DFT results

According to r2SCAN+rVV10 shifted to the HSE06 gap, C$_3$H$_5$N$_5$O$_6$ in P$\bar{1}$, No. 2 has a photon energy hν at the 1 per micron onset of direct absorption of 3.69 eV, a calculated blueshift of the absorption onset from the bandgap of 0.04 eV, a photon energy hν at the 10 per micron onset of direct absorption of 3.73 eV, a direct optical absorption coefficient α at λ = 589 nm of 0.00 per μm and a maximum theoretical PV efficiency for a 0.5-micrometer-thick absorber (direct absorption only) of 0.6 %.
At the r2SCAN meta-GGA level, Cd$_3$Zr$_5$ in P4/mmm, No. 123 shows an absorption cross section per unit volume of a small sphere in water from 400 to 700 nm of 16 μm²/μm³ and an absorption cross section per unit volume of a small sphere in water from 700 to 1350 nm of 5.3 μm²/μm³.
According to DFT (PBEsol), Co2Au2GaSb in P-6m2 has an E$_f$ of 0.08 eV per atom.
At the r2SCAN+SOC level, free holes in chalcopyrite MgGeSb$_2$ (remark: The undoped crystal's own electrons and holes change the coefficient by 10 μV/K or more up to 10¹⁸ per cm³ at 600 K and up to 10¹⁹ at 900 K, and the second set's often at heavier doping and lower temperature too. Those values hang on the gap, and on giving electrons and holes the same relaxation time. r2SCAN usually makes a gap too narrow. HSE06 gives these bands a gap of 0.87 eV) shows a thermopower at 900 K for a doping level of 1e+18 cm⁻³ of 96 μV/K, a thermopower at 900 K for a doping level of 1e+19 cm⁻³ of 349 μV/K, a thermopower at 900 K for a doping level of 1e+20 cm⁻³ of 205 μV/K and a thermopower at 900 K for a doping level of 1e+21 cm⁻³ of 83 μV/K.
According to r2SCAN+U, MgMnTeO6 in P312 (at 300 K) has a median group velocity of heat-carrying phonons along the direction of lowest thermal conductivity of 2.2 km s⁻¹ and a median lifetime of the phonons responsible for heat conduction along the hardest heat-flow direction of 13 ps.
According to MACE-MPA-0 (machine-learned potential), Ir$_5$V$_3$ in Amm2, No. 38 has a mean atomic volume of 14.0 Å³/atom.
At the r2SCAN meta-GGA level, ordered SrPt$_2$Sb$_{1.5}$As$_{0.5}$ in P$\bar{4}$m2, No. 115 shows a bulk resistivity times mean free path along the axis where the product is largest of 42.6 ×10⁻¹⁶ Ω m².
According to r2SCAN+rVV10, Zr$_4$SrTe$_8$ in C2/m, No. 12 has a total magnetic moment per atom of 0.00 μB per atom.
At the r2SCAN meta-GGA level, the (111) face of cubic Sr$_2$Si in Fm$\bar{3}$m, No. 225 (terminated by Sr over Si) shows a surface formation energy of 0.45 J/m2.
According to r2SCAN meta-GGA, Sr5Sn4 in C2/m has a PDOS(E$_F$) of strontium 4d orbitals per eV per atom of Sr of 0.27, a PDOS(E$_F$) of tin 5s orbitals per eV per atom of Sn of 0.020 and a PDOS(E$_F$) of tin 5p orbitals per eV per atom of Sn of 0.18.
According to r2SCAN+rVV10, Pnma LaInO3(001) on I-42d CuInSe2(110), fit 2 has a work of separation of 1.18 J/m2, a shortest nearest-neighbour distance across the interface of 1.94 Å and an interfacial dipole shift of -0.695 eV.
According to r2SCAN+rVV10, a film of tetragonal Hf$_3$Ge$_2$(110) on c-BN(110) has a shortest nearest-neighbour distance across the interface of 1.99 Å and an interfacial dipole shift of -1.03 eV.
According to the study of a defect in HSE06 (with r2SCAN's lattice and size correction), Si on Bi's site in Bi10Mo3O24 in C2 has a donor ionisation energy E$_C$ − E$_D$ calculated with HSE06 of 0.85 eV and a HSE06 ionization energy of the deepest defect level, measured from the nearer band edge of 0.85 eV.
According to r2SCAN+rVV10 with HSE06 band edges, orthorhombic Cr$_3$C$_2$(001) on a trigonal Si$_3$N$_4$(10$\bar{1}$0) substrate (remark: this method failed a lab check: a barrier's change between two metals on one substrate) has an electron Schottky barrier of 3.91 eV and a hole Schottky barrier of 2.23 eV.
According to r2SCAN meta-GGA, Zn$_5$Ni$_4$Ir in P4/mmm, No. 123 has an E$_f$ of -0.24 eV per atom.
At the HSE06 hybrid DFT level, Ta substituting for Y in YAlO3 in Pnma (1 in 8) (remark: doubtful) shows a largest on-site spin moment of 1.121 μ_B.